Calculated properties

Formula  Symmetry  System  Method  Result
tetragonal CrH2  I4/mmm  (100) facet, terminated by a half-occupied layer of CrH2, with CrH2 beneath  DFT (r2SCAN)  outer atoms move out from slab middle (Cr) -0.25 Å; outer atoms move out from slab middle (H) -0.01 Å
Sb2O3  Pccn  (010) surface, ending in O over Sb  DFT (r2SCAN)  outer atoms move out from slab middle (O) -0.01 Å
triclinic NiCaP2O7  P-1  (100) facet, O-terminated, with O beneath  r²SCAN+U  outer atoms move out from slab middle (O) -0.36 Å
tetragonal NiZrP2  P4/nmm  (100) facet, NiZrP2-terminated, with NiZrP2 beneath  DFT (r2SCAN)  outer atoms move out from slab middle (Zr) -0.27 Å; outer atoms move out from slab middle (Ni) -0.11 Å; outer atoms move out from slab middle (P) 0.08 Å
monoclinic BiCaO2F  P21/m  (10-1) facet, O-terminated, with CaBi beneath  DFT (r2SCAN)  outer atoms move out from slab middle (O) -0.15 Å
triclinic AuCoF6  P-1  (-212) facet, terminated by a half-occupied layer of F, with a half-occupied layer of F and F beneath  r²SCAN+U+rVV10  outer atoms move out from slab middle (F) 0.09 Å
monoclinic ScSr3Sb3  P21/c  (001) facet, Sr-terminated, with Sb beneath  r²SCAN+rVV10  outer atoms move out from slab middle (Sr) -0.14 Å
monoclinic LaSe2  P21/c  (001) facet, LaSe2-terminated, with LaSe2, LaSe2, LaSe2 and LaSe beneath  r²SCAN+rVV10  outer atoms move out from slab middle (La) -0.32 Å
hexagonal Ga4BaO7  P63/m  (10-11) facet, terminated by a half-occupied layer of O, with Ba (out of BaO2), 2 O (out of BaO2), Ga, Ga, O, a half-occupied layer of O and Ga beneath  DFT (r2SCAN)  outer atoms move out from slab middle (O) 0.12 Å
hexagonal GaI3O9  P63  (11-20) facet, terminated by a half-occupied layer of Ga, with O beneath  DFT (r2SCAN)  outer atoms move out from slab middle (Ga) -0.89 Å
monoclinic CdCu2GeSe2S2  C2  (101) facet, CuS-terminated, with CdGeSe2 beneath  DFT (r2SCAN)  outer atoms move out from slab middle (Cu) -0.56 Å; outer atoms move out from slab middle (S) 0.04 Å
rock-salt SrS  Fm-3m  (100) surface, ending in SrS over SrS  r²SCAN+rVV10  outer atoms move out from slab middle (Sr) -0.05 Å; outer atoms move out from slab middle (S) 0.00 Å
triclinic V2NiTe2O10  P-1  (001) facet, O-terminated, with O and V beneath  r²SCAN+U  outer atoms move out from slab middle (O) 0.18 Å
tetragonal BeCu2SiTe4  I-42m  (101) facet, terminated by a half-occupied layer of Be, with Te beneath  r²SCAN+rVV10  outer atoms move out from slab middle (Be) -2.26 Å
tetragonal Bi3Ba4O10  I4/mmm  (105) facet, terminated by a half-occupied layer of Ba2O, with O beneath  DFT (r2SCAN)  outer atoms move out from slab middle (O) -0.49 Å; outer atoms move out from slab middle (Ba) -0.41 Å
orthorhombic IrAlO4  Cmmm  (010) facet, O-terminated, with AlIrO2 beneath  DFT (r2SCAN)  outer atoms move out from slab middle (O) 0.05 Å